monoclinic Mo2Ta2W3 in C2/m, neutral Mo-on-W antisite defect (Mo(W)) (8-fold site), supercell size: 28 atoms
functional: OFR2
average DOS within approximately ±0.4 eV of the Fermi level: 0.551 states/eV per atom

hexagonal Ga2Pu in P6/mmm, (10-10)-oriented surface, terminated by Ga over Pu
functional: r²SCAN
electron work function: 4.4 eV